According to PBEsol+SOC, cubic CsMnCl<sub>3</sub> has a net magnetization of 0.00 μ_B/atom.

According to MS1, monoclinic Ba<sub>2</sub>MnB<sub>2</sub>O<sub>6</sub> (#12) (spins alternating (010) planes) has a net magnetization of 0.00 μ_B/atom.

According to DFT (r2SCAN), tetragonal MgNiRh<sub>4</sub>In<sub>2</sub> (#123) has a net magnetization of 0.29 μ_B/atom.

At the r2SCAN+U level, triclinic Fe<sub>7</sub>(P<sub>6</sub>TeO<sub>24</sub>)(PO<sub>4</sub>)<sub>6</sub> (#1) shows a net magnetization of 0.00 μ_B/atom.

At the r2SCAN+U level, monoclinic NaPb<sub>2</sub>NpBr<sub>8</sub> (#10) shows a net magnetization of 0.33 μ_B/atom.

According to DFT (r2SCAN), Heusler Co<sub>2</sub>MnSb has a net magnetization of 1.50 μ_B/atom.

According to vdW-DF-cx, trigonal W<sub>4</sub>As<sub>3</sub>S<sub>8</sub> (#147) has a net magnetization of 0.00 μ_B/atom.

At the DFT (r2SCAN) level, tetragonal Li<sub>5</sub>SiSb<sub>4</sub> (#83) shows a net magnetization of 0.00 μ_B/atom.

At the DFT (r2SCAN) level, cubic TaRuBe<sub>4</sub> (#216) shows a net magnetization of 0.00 μ_B/atom.

At the rev-vdW-DF2 level, rhombohedral GaSb(BO<sub>3</sub>)<sub>2</sub> (#148) shows a net magnetization of 0.00 μ_B/atom.

At the DFT (r2SCAN) level, Mg2ScO3 (Immm) shows a net magnetization of 0.00 μ_B/atom.

At the DFT (r2SCAN) level, cubic Co<sub>2</sub>CrSi (#225) shows a net magnetization of 1.00 μ_B/atom.